First-principles data

monoclinic Na5H(OH)4 (space group No. 5) / r²SCAN / total (electronic + ionic) dielectric constant: 8
trigonal TaNbC (space group No. 156) / MACE-MPA-0 (machine-learned potential) / V/N: 14 A^3/atom
CuAu-ordered GaAlN2 / PBEsol / V/N: 11 A^3/atom
hexagonal Hf3ZrN4 (space group No. 187) / PBE / V/N: 12 A^3/atom
FeVF6 (space group R-3) / r²SCAN / largest site-resolved magnetic moment: 3.96 Bohr magnetons / magnetic polarization J: 0.35 T
orthorhombic Th3Ir4Si4 (space group No. 71) / r²SCAN / theoretical density: 12.47 g/cm³ / atomization energy per atom: 7.06 eV per atom / DOS at the Fermi level: 0.631 per eV per atom
monoclinic CsPS3 (space group No. 9) / r2SCAN+rVV10 / theoretical density: 3.06 g/cm³ / atomization energy per atom: 3.52 eV per atom
NbFeB (space group I41/amd) / r²SCAN / formation energy from the elements: -0.5 eV per atom
tetragonal PdO / PBEsol / C44: 26.69 GPa / ν (Hill average): 0.410 / polycrystalline longitudinal sound velocity: 5.271 km s⁻¹ / S-wave velocity of the polycrystalline material: 2.059 km s⁻¹ / Debye temperature (elastic): 300.0 K
Bi7O6S2F5 (space group Cm) / r2SCAN+rVV10 / V/N: 16 A^3/atom
monoclinic Lu(SeO3)F (space group No. 11) / HSE06 / calculated Eg (direct): 5.42 eV
NiAs-type TiAs (space group No. 194) / r²SCAN / formation energy from the elements: -1.1 eV per atom
rhombohedral K2MoAs2 (space group No. 148) / r²SCAN / bandwidth of hyperbolic dispersion: 0.00 eV / C*ab: 13 / L*: 63 / a*: -1 / colour coordinate b*: -13 / minimum principal-axis plasma energy ħω_p,min: 0.89 eV
rhombohedral YInTe2 (space group No. 166) / HSE06 / calculated Eg (direct): 1.29 eV
cubic SrF2 (space group Fm-3m) / PBEsol (remark: without LO-TO splitting) / maximum zone-center phonon frequency (no LO-TO splitting): 285 cm-1; vs experimental value: highest zone-centre phonon = 383 cm⁻¹ (fluorite, 300 K)
γ-TiAl / r²SCAN / D(E) averaged from about 0.2 eV below to about 0.2 eV above EF: 0.795 states/eV per atom / average band velocity magnitude at EF: 4.096 10⁵ m/s / Hill-averaged shear modulus GH: 78.73 GPa / E_VRH: 194.1 GPa / C11: 213.3 GPa / C12: 63.69 GPa; vs experimental value: TiAl (L1_0, P4/mmm): Young's modulus = 173 GPa (298 K); TiAl (γ, P4/mmm): shear modulus = 70.1 GPa
orthorhombic RbGaH2 (space group No. 62) / r²SCAN / magnetic moment: 0.0 Bohr magnetons per atom
hexagonal Ti2TaC2 (space group No. 186) / r²SCAN (remark: the magnetic order is undecided) / largest site-resolved magnetic moment: 0.27 Bohr magnetons / magnetic polarization J: 0.15 T / magnitude of the spin polarization at the Fermi level: 50 % / energy gain of the FM state over the most stable alternative spin configuration: 1.9 meV per magnetic atom
K3AgTe2 (space group R-3c) / r²SCAN / theoretical density: 3.15 g/cm³ / energy relative to competing phases: 25 meV/atom / atomization energy per atom: 2.63 eV per atom
orthorhombic CuAlAsI (space group No. 25) / HSE06 / calculated Eg (direct): 1.18 eV / theoretical density: 4.59 g/cm³ / energy relative to competing phases: 219 meV/atom
PdAlO2 (space group R-3m) / PBEsol / electrical resistivity at 300 K: 4 micro-ohm cm
hexagonal Li3P / r²SCAN (remark: doubtful) / lattice parameter a: 4.214 Å / mean nearest-neighbour distance: 2.463 Å; vs experimental value: a = 4.26, c = 7.58 Å (Na3As type)
cubic TiMn2Be (space group No. 225) / r²SCAN / theoretical density: 5.66 g/cm³ / atomization energy per atom: 3.78 eV per atom / DOS at the Fermi level: 0.58 per eV per atom
Si, doped with 10^20.5 cm⁻³ Ga, grown at 1200 °C / VASP (PBEsol) (remark: in holes, at the solubility limit) / common logarithm of the doping limit per cubic centimetre: 20.35